CsCl-type SmRh by DFT-PBEsol => unit cell volume (Z = 1) 39.91 Å³, volume per atom 19.95 Å³
intermetallic Ti3Ni3PtBi4 (#8) by DFT (r2SCAN) => unit cell volume 449.8 Å³, number of atoms in the cell 22, volume per atom 20.44 Å³
Bi4S5Se (#12) by DFT (r2SCAN) => unit cell volume 585.1 Å³, number of formula units Z 2
intermetallic ScAg2 (#139) by DFT-PBEsol => unit cell volume 108.1 Å³, number of formula units Z 2, volume per atom 18.01 Å³
holmium lutetium tantalum oxide HoLu7Ta8O32 (#5) by r2SCANh => unit cell volume 1139 Å³, number of formula units Z 2
M-carbon (C) (#12) by PET-MAD-S 1.6 (machine-learned potential) => unit cell volume (16 atoms) 94.61 Å³
In3B2SbAs4 (#44) by DFT (r2SCAN) => unit cell volume 461.4 Å³, number of formula units Z 2, volume per atom 23.07 Å³
Hf2N2Se (#194) by BEEF-vdW => unit cell volume 151.3 Å³, number of atoms in the cell 10